When Cu₂ZnSiTe₂Se₂ (Fmm2) is calculated with hybrid DFT (HSE06), the calculated E_g is 0.92 eV.

We ran r2SCAN+rVV10 on La6P3Se2S (C2/m) and found that its K_0 is 78 GPa.

When LaCuO₃ (Ama2) is calculated with DFT (r2SCAN) (remark: signs depend on the cell's orientation), the ionic part of the EO coefficient r51 is 0.65 pm/V, the ionic part of the EO coefficient r33 is -1.50 pm/V, the ionic part of the EO coefficient r13 is -0.82 pm/V, the ionic part of the EO coefficient r42 is 0.70 pm/V and the ionic part of the EO coefficient r23 is -0.25 pm/V.

When Ta₀.₈Ti₀.₂O₂.₄ deposited on 4H-SiC is calculated with r2SCAN with hybrid band edges (remark: a learned potential made the glass; this method failed a lab check: barrier for electrons), the conduction-edge offset (Ta₀.₈Ti₀.₂O₂.₄ relative to 4H-SiC) is 0.196 eV.

When Al replacing Mg in CaMgSi (calcium magnesium silicide) (Pnma) is calculated with r2SCAN with HSE06 band edges, the (0/+) thermodynamic transition level above the valence band edge is 0.28 eV and the donor ionization energy (0/+) is 0.01 eV.

When AgInO(SO4) (C2/c) is calculated with DFT (r2SCAN), the EFG tensor eigenvalue V_zz for Ag is -12.3 ×10²¹ V/m², the Ag quadrupolar asymmetry parameter η_Q is 0.32, the EFG tensor eigenvalue V_zz for In is -32.7 ×10²¹ V/m², the In quadrupolar asymmetry parameter η_Q is 0.16, the magnitude of the In quadrupole coupling constant is 611 MHz and the maximum indium nuclear quadrupole resonance (NQR) frequency is 102 MHz.

We ran HSE06+D3 on YScH2ClI3 (P3m1) and found that its a-axis lattice constant is 3.822 angstrom, its lattice constant c is 30.15 angstrom, its mass density is 4.807 g/cm³ and its mean NN distance is 2.577 angstrom.

When the delafossite-type copper tantalum nitride (011̄2) surface (N termination above CuTa) is calculated with DFT (r2SCAN), the azimuthally averaged tensile surface stress is 0.5 N/m.